Within DFT-r2SCAN, CuMgScSe3 (space group P21/m) is found to have a mean Bader charge (Cu) of 0.24 e, a mean Bader charge (Mg) of 1.70 e, a mean Bader charge (Sc) of 1.78 e and a mean Bader charge (Se) of -1.24 e.
Within DFT-r2SCAN, VMnFeRu (space group F-43m, no. 216) is found to have a mean Bader charge (V) of 1.02 e, a mean Bader charge (Mn) of 0.46 e, a mean Bader charge (Fe) of -0.28 e and a mean Bader charge (Ru) of -1.20 e.
Cs2CdPH (space group P2_1/m, no. 11) was studied in r2SCAN+rVV10, where its mean Bader charge (Cs) equals 0.73 e, its mean Bader charge (Cd) equals 0.38 e, its mean Bader charge (P) equals -1.29 e and its mean Bader charge (H) equals -0.55 e.
C10H8I3N2Sb (space group P-1, no. 2) was studied in r2SCAN+rVV10, where its mean Bader charge (N) equals -1.36 e, its mean Bader charge (H) equals 0.09 e, its mean Bader charge (Sb) equals 1.28 e, its mean Bader charge (C) equals 0.21 e and its mean Bader charge (I) equals -0.46 e.
YPdGe2 (space group Cmcm, no. 63) was studied in DFT-r2SCAN, where its mean Bader charge (Y) equals 1.75 e, its mean Bader charge (Pd) equals -0.98 e and its mean Bader charge (Ge) equals -0.39 e.
Within DFT-r2SCAN, Y4ScSe5 (space group I4/mmm, no. 139) is found to have a mean Bader charge (Y) of 1.68 e, a mean Bader charge (Sc) of 1.57 e and a mean Bader charge (Se) of -1.66 e.
Sr2Pt2Sn (space group Immm) was studied in DFT-r2SCAN, where its mean Bader charge (Sr) equals 1.36 e, its mean Bader charge (Pt) equals -1.26 e and its mean Bader charge (Sn) equals -0.22 e.
Within DFT-r2SCAN, Mg2GaGe (space group Amm2, no. 38) is found to have a mean Bader charge (Mg) of 1.57 e, a mean Bader charge (Ga) of -1.32 e and a mean Bader charge (Ge) of -1.82 e.
Within DFT-r2SCAN, Sc2PdPtSb2 (space group Pm) is found to have a mean Bader charge (Sc) of 1.64 e, a mean Bader charge (Pd) of -1.15 e, a mean Bader charge (Pt) of -1.58 e and a mean Bader charge (Sb) of -0.27 e.
CsMgSbS3 (space group P2_1/m, no. 11) was studied in r2SCAN+rVV10, where its mean Bader charge (Cs) equals 0.82 e, its mean Bader charge (Mg) equals 1.66 e, its mean Bader charge (Sb) equals 1.27 e and its mean Bader charge (S) equals -1.25 e.
Within DFT-r2SCAN, Mg2Rh5B2Sb (space group P4/mbm, no. 127) is found to have a mean Bader charge (Mg) of 1.64 e, a mean Bader charge (Rh) of -0.71 e, a mean Bader charge (B) of -0.06 e and a mean Bader charge (Sb) of 0.39 e.
Within DFT-r2SCAN, TaAuAl2 (space group P4/mmm, no. 123) is found to have a mean Bader charge (Ta) of 0.01 e, a mean Bader charge (Au) of -2.09 e and a mean Bader charge (Al) of 1.04 e.
Within DFT-r2SCAN, TbPS (space group Pnma, no. 62) is found to have a mean Bader charge (Tb) of 1.87 e, a mean Bader charge (P) of -0.57 e and a mean Bader charge (S) of -1.30 e.
Within DFT-r2SCAN, Sr2Al2Si (space group C2/m) is found to have a mean Bader charge (Sr) of 1.30 e and a mean Bader charge (Si) of -2.43 e.
Within DFT-r2SCAN, V13Rh3 (space group Amm2) is found to have a mean Bader charge (V) of 0.32 e and a mean Bader charge (Rh) of -1.41 e.
Within DFT-r2SCAN, Cu9(PO4)8 (space group P-1) is found to have a mean Bader charge (Cu) of 1.37 e, a mean Bader charge (P) of 3.86 e and a mean Bader charge (O) of -1.35 e.